Simulation summary

compound & symmetry & system & theory & result & lab value \\
\hline
KIrS₂ & R3̄m & - & HSE & theoretical energy gap 2.3 eV & - \\
Hg2Zn3S2Se3 & Cm & neutral Hg vacancy (next to 3 S and 1 Se), 30-atom cell & GGA-PBEsol & average outward breathing displacement of the defect's nearest neighbours -0.227 Å; maximum host-atom displacement Δr_max 0.242 Å & - \\
Be₂B₂O₅ & Cmc2₁ & - & HSE & theoretical energy gap 9.5 eV & - \\
Cu₂Te & P3̄m1 & - & r²SCAN+rVV10 & ΔH_f 0.0 eV atom⁻¹ & Cu2Te (hexagonal, P6/mmm): formation enthalpy -41.8 kJ/mol (298 K) \\
Al₃GaAs₄ & P4̄3m & - & PET-OMAD-S (machine-learned potential) & bulk modulus K 66 GPa & - \\
In₄PAsSb₂ & I4̄ & - & MACE-MPA-0 (machine-learned potential) & minimum optical phonon frequency ω_min at the Γ point (imaginary modes negative) 45.80 cm-1 & - \\
GdAgAl & P6̄2m & - & r²SCAN & volume per atom 22 Å^3/atom & - \\
Cs2Ag3I7 & Pm & - & HSE & theoretical energy gap 2.1 eV & - \\